Calculated properties

## cubic Ca₈CoPt in Fm3̄m, cubic
DFT-PBEsol results
remark: doubtful
mixing energy relative to Ca₄Co and Ca₄Pt in the Pm3̄m structure: -4.293 meV per atom